formula, space group, method, computed E_g [eV]
MnK2RbBr6, "P2_1/c, No. 14", r2SCAN+U+rVV10, 0.41
PdSnS, Pca21, HSE06 hybrid DFT, 0.31